Crystal & Symmetry & Theory & Result \\
\hline
monoclinic Na₂HgSnS₄ & Pc, no. 7 & PBE & cell volume V 451.5 Å³; number of formula units Z 2; volume per atom 28.22 Å³ \\
trigonal HfRuN₂ & P3̄m1, no. 164 & r2SCAN & cell volume (Z = 2) 88.36 Å³; volume per atom 11.05 Å³ \\
orthorhombic PdNiGeSi & Pmn2₁, no. 31 & PBEsol & unit-cell volume (8 atoms) 111.1 Å³ \\
hexagonal dinickel germanide (Ni₂Ge) & P6₃/mmc, no. 194 & MACE-MPA-0 (machine-learned potential) & cell volume V (Z = 2) 71.24 Å³ \\
trigonal BaCu₂GeS₄ & P3₁21, no. 152 & optB86b-vdW & volume of the unit cell (24 atoms) 517.2 Å³; volume per atom 21.55 Å³ \\
orthorhombic WPt₃ & Pmmn, no. 59 & r2SCAN+SOC & unit cell volume 121.6 Å³; number of atoms in the cell 8 \\
gamma-copper(I) bromide & - & vdW-DF3-opt2 & volume of the conventional unit cell 181.4 Å³; number of formula units Z 4 \\
Cd2Zn3Te5 & I-4m2 & Stillinger-Weber (force field) & unit cell volume 610.2 Å³; number of formula units Z 2; volume per atom 30.51 Å³ \\
hexagonal Na₂NiCuAs₂ & P6̄m2, no. 187 & r2SCAN+rVV10 & volume of the unit cell 117.1 Å³; number of atoms in the cell 6 \\
orthorhombic NiCo₃Si₈ & Cmmm, no. 65 & PBE & volume of the unit cell 309.4 Å³; number of formula units Z 2 \\
tetragonal Pt₄NiAu & P4/mmm, no. 123 & PBEsol & cell volume (Z = 1) 87.60 Å³ \\
hexagonal RbPbVO₄ & P6₃, no. 173 & r2SCAN & unit-cell volume 267.7 Å³; number of formula units Z 2; volume per atom 19.12 Å³ \\